{"formula": "Sr2InTiS5", "sg": "Cmc2_1, #36", "xc": "DFT-HSE06", "high-frequency dielectric constant": 5.58, "refractive index (RI)": 2.36, "refractive index anisotropy (Δn)": 0.088, "reflectance in the transparent region below the gap": 0.164, "electronic polarizability [Å³ per formula unit]": 30.2}
{"formula": "CaNdAlO4", "sg": "I4mm", "case": "(110) surface", "xc": "r²SCAN+U", "remark": "4f levels left out", "VBM depth below vacuum [eV]": 6.07}
{"formula": "V8Co", "sg": "I4/mmm, #139", "xc": "DFT-r2SCAN", "ΔE_f [eV atom⁻¹]": -0.07}
{"formula": "SrNiGaGe2", "sg": "I-4m2, #119", "xc": "DFT-r2SCAN", "ε_2^inter(3 eV)": 10, "ε_2^inter(5 eV)": 8.2}
{"formula": "C14H10N4O4", "sg": "P-1, #2", "case": "-2.4% [100] uniaxial strain", "xc": "HSE06+D3(BJ)", "remark": "doubtful", "effective mass of electrons [m_e]": 3.84}
{"formula": "MnTc2O8", "sg": "C2/m, #12", "xc": "r²SCAN+rVV10", "Néel temperature [K]": 19, "mean-field ordering temperature [K]": 63, "Curie-Weiss temperature θ_CW [K]": -95, "width of the magnon spectrum [meV]": 8.2, "fastest spin-wave speed [km/s]": 6.1}
{"formula": "LiHfPtAl", "sg": "F-43m", "case": "Cd substituting for Al, 1 in 8", "xc": "SevenNet-l3i5 (machine-learned potential)", "substitution energy E_sub [eV]": 0.79}
{"formula": "Ta11Al4", "sg": "P2/m", "xc": "DFT-r2SCAN", "Fermi-level density of states [per eV per atom]": 0.64}